Calculated properties

Within r2SCAN, Cd<sub>3</sub>HgTe<sub>4</sub> (P-4m2, No. 115) is found to have a Fröhlich coupling constant α<sub>h</sub> of 0.73 and an electron polaron coupling constant α of 0.28. Within r2SCAN, stannite Cu<sub>2</sub>GeHgS<sub>4</sub> (I-42m, No. 121) is found to have a Fröhlich coupling constant α<sub>h</sub> of 0.62 and an electron polaron coupling constant α of 0.23. Within r2SCAN, wurtz-stannite Cu<sub>2</sub>MgSe<sub>4</sub>Si is found to have a Fröhlich coupling constant α<sub>h</sub> of 0.57 and an electron polaron coupling constant α of 0.25. wurtzite-kesterite Cu<sub>2</sub>S<sub>4</sub>SiZn was studied in r2SCAN, where its Fröhlich coupling constant α<sub>h</sub> equals 0.78 and its electron polaron coupling constant α equals 0.31.